[r2SCAN+rVV10] ThTeS (Pnma): unit-cell volume = 315.5 Å³, number of formula units Z = 4
[r²SCAN] tetragonal CoNi₂In (I4̄m2, tetragonal): unit cell volume (8 atoms) = 103.1 Å³, volume per atom = 12.89 Å³